{"compound": "La2MgMoO6", "space_group": "P-1, triclinic", "method": "GW (G0W0@r²SCAN)", "calculated band gap E_g [eV]": 1.6}
{"compound": "HfTa2V3C3", "space_group": "P3m1", "method": "optPBE-vdW", "calculated band gap E_g [eV]": 0.0}
{"compound": "Ge2MnNiY", "space_group": "I-4m2, tetragonal", "method": "r²SCAN", "calculated band gap E_g [eV]": 0.0}
{"compound": "Ge2NbO14Sc3Sr3", "space_group": "P321, trigonal", "method": "HSE06", "calculated band gap E_g [eV]": 5.6}
{"compound": "(100) C2Nb3Ta surface", "space_group": "Pmn2_1, orthorhombic", "system": "9.2 Å film", "method": "LDA", "calculated band gap E_g [eV]": 0.0}
{"compound": "HgO2Pu2", "space_group": "I4/mmm, tetragonal", "method": "HSE06", "calculated band gap E_g [eV]": 0.0}
{"compound": "Pd2Ag5", "space_group": "C2/c", "system": "(001) surface, 3.7 Å film", "method": "r²SCAN+SOC", "calculated band gap E_g [eV]": 0.0}
{"compound": "HfSi5N8", "space_group": "I-4", "system": "+3% biaxial strain in the (001) plane, other dimensions held", "method": "GFN1-xTB (tight binding)", "calculated band gap E_g [eV]": 2.0}
{"compound": "K2Tl2Te2S", "space_group": "C2/m", "method": "HSE06", "calculated band gap E_g [eV]": 0.0}
{"compound": "CuInAl4S8", "space_group": "R3m", "method": "DD-RSH-CAM with spin-orbit coupling", "calculated band gap E_g [eV]": 2.5}
{"compound": "Rb4ClBr3", "space_group": "Pm-3m", "system": "-1.2% uniaxial strain along [110]", "method": "BEEF-vdW", "calculated band gap E_g [eV]": 4.3}
{"compound": "Ba2NiO6Pu", "space_group": "Fm-3m, cubic", "method": "r²SCAN+U", "calculated band gap E_g [eV]": 0.7}